Calculated properties

compound, space group, functional, result
AuZn3, P63/mmc, r2SCAN meta-GGA, mean net atomic charge of Au from Bader analysis -0.91 e; mean net atomic charge of Zn from Bader analysis 0.30 e
CoThI, P-3m1, r2SCAN+rVV10, mean net atomic charge of Co from Bader analysis -0.99 e; mean net atomic charge of Th from Bader analysis 1.64 e; mean net atomic charge of I from Bader analysis -0.64 e
ZrV3C, Pnma, r2SCAN meta-GGA, mean net atomic charge of Zr from Bader analysis 1.11 e; mean net atomic charge of V from Bader analysis 0.28 e; mean net atomic charge of C from Bader analysis -1.93 e
CsP4N7, Pnma, r2SCAN meta-GGA, mean net atomic charge of Cs from Bader analysis 0.85 e; mean net atomic charge of P from Bader analysis 3.65 e; mean net atomic charge of N from Bader analysis -2.20 e